| compound | symmetry | method | result |
|---|---|---|---|
| CoAu | R-3m | PET-OMat-S (machine-learned potential) | cell volume (hexagonal axes) 88.65 Å³; number of atoms in the cell 6 |
| cesium rubidium platinum germanide (CsRbPtGe) | P21/m | r²SCAN+rVV10 | cell volume 293.0 Å³; number of formula units Z 2 |